DFT results

Compound; Space group; Theory; Result
GdBi2O4I; P4/mmm; r2SCAN; "vibrational free energy at 50 K 44 meV atom⁻¹; vibrational free energy at 100 K 40 meV atom⁻¹; vibrational free energy at 200 K 23 meV atom⁻¹; vibrational free energy at 298 K -4 meV atom⁻¹; vibrational free energy at 600 K -125 meV atom⁻¹; vibrational free energy at 1000 K -343 meV atom⁻¹"
Ca2Ni4RhGe3; P-4m2; r2SCAN; "d ln μ/d ln V of the magnetic moment μ 20.5; incompressibility K 112 GPa"
Ba2Mn2As2O; C2/m; r²SCAN shifted to the HSE06 gap; "calculated absorption onset relative to the band gap 0.24 eV; lowest photon energy with direct absorption coefficient α_dir ≥ 10 μm⁻¹ 2.33 eV; direct-transition absorption coefficient α(589 nm) 3.6 per μm; ideal solar cell efficiency η (thickness L = 0.5 μm, direct absorption) 24.6 %"
Y2Cu3Au; Imm2; r2SCAN; "imaginary part of the interband dielectric function at 3 eV 7.1; imaginary part of the interband dielectric function at 5 eV 5.9"